With r²SCAN+rVV10, we obtain for LuRb$_{4}$SbCl$_{12}$ (P4/mmm, #123) an energy above hull of 0.0 meV/atom, a cohesive energy of 3.47 eV/atom, a density of 3.46 g/cm³ and a formation energy with spin-orbit coupling of -1.999 eV/atom.
With DFT (r2SCAN), we obtain for Ca2Mg5P3N2 (I4/mmm) a mean Bader charge (Ca) of 1.43 e, a mean Bader charge (Mg) of 1.67 e, a mean Bader charge (P) of -2.15 e and a mean Bader charge (N) of -2.38 e.
Calculations on n-type carriers in Bi$_{2}$Pb$_{2}$Se$_{5}$ (P$\bar{3}$m1, #164) with HSE06 + spin-orbit coupling yield a Seebeck coefficient at 600 K (doping 1e+18 per cm³) of -199 μV/K, a Seebeck coefficient at 600 K (doping 1e+19 per cm³) of -198 μV/K and a Seebeck coefficient at 600 K (doping 1e+20 per cm³) of -79 μV/K.
With DFT (r2SCAN), we obtain for Pd$_{4}$La$_{2}$GeP$_{3}$ (P4mm, #99) a states at the Fermi level per eV per atom of its element (La 5d) of 0.38, a states at the Fermi level per eV per atom of its element (La 4f) of 0.099, a states at the Fermi level per eV per atom of its element (Pd 4d) of 0.26, a states at the Fermi level per eV per atom of its element (Ge 4s) of 0.038, a states at the Fermi level per eV per atom of its element (Ge 4p) of 0.39 and a states at the Fermi level per eV per atom of its element (P 3p) of 0.26.
Calculations on AlMgB$_{4}$ (P6/mmm, #191) (1 + 1 superlattice) with r²SCAN+rVV10 yield a density of states within about 0.4 eV of the Fermi level of 0.106 states/eV per atom.
Calculations on Pt$_{3}$CrY$_{2}$Si$_{4}$ (P$\bar{4}$m2, #115) with DFT (r2SCAN) yield a resistivity times mean free path along worst axis of 221 ×10⁻¹⁶ Ω m².
Calculations on ZnPtRhSr$_{2}$ (Imm2, #44) with DFT (r2SCAN) yield a unscreened plasma energy of free electrons of 4.16 eV, a least unscreened plasma energy over polarisations of 3.24 eV, a lowest plasmon of 9.60 eV, a plasmonic quality −ε1/ε2 at 633 nm of 0.05, a sunlight absorbed by an opaque piece of 48 % and a daylight through a 10 nm film of 37 %.
Calculations on CdClI (C2/m) with r²SCAN+D3(BJ) yield a mean distance from the Cd site to its 3 nearest neighbours of 2.682 Å.